formula; space group; method; result
CsSbP2; Fd-3m; DFT (PBEsol); cell volume V (Z = 8) 1535 Å³
MoK3O5; #129; r²SCAN+U; cell volume V (18 atoms) 365.0 Å³
ordered Ta0.75Nb0.25S2; #44; PBE+D3(BJ); "cell volume V 440.8 Å³; number of atoms in the cell 24; volume per atom 18.37 Å³"
MoTiNb2C4; #119; DFT (PBEsol); "cell volume V 168.1 Å³; number of formula units Z 2; volume per atom 10.51 Å³"